DFT results

According to r2SCAN, TaNb2Ru (P4/mmm) has an energy above hull (E_hull) of 46 meV atom⁻¹, a cohesion energy of 7.01 eV/atom, a density of states at the Fermi level of 0.43 per eV per atom, a bare Sommerfeld coefficient of 4.08 mJ/(mol K²), a mass density of 11.52 g/cm3 and a spin-orbit-corrected formation energy per atom of -0.237 eV/atom.
At the r2SCAN level, La6NiSn2 (Fm-3m, cubic) shows an energy above hull (E_hull) of 60 meV atom⁻¹, a cohesion energy of 4.38 eV/atom, a density of states at the Fermi level of 0.87 per eV per atom, a bare Sommerfeld coefficient of 18.36 mJ/(mol K²), a mass density of 6.72 g/cm3 and a spin-orbit-corrected formation energy per atom of -0.513 eV/atom.
At the PBEsol+DMFT level, SmCoGe (P4/nmm, tetragonal) shows an electronic specific heat coefficient of 10.206 mJ/(mol K²).
According to r2SCAN, Ti2FeRh5B2 (P4/mbm, tetragonal) has an energy above hull (E_hull) of 63 meV atom⁻¹, a cohesion energy of 6.01 eV/atom, a density of states at the Fermi level of 0.52 per eV per atom, a bare Sommerfeld coefficient of 12.3 mJ/(mol K²) and a mass density of 9.11 g/cm3.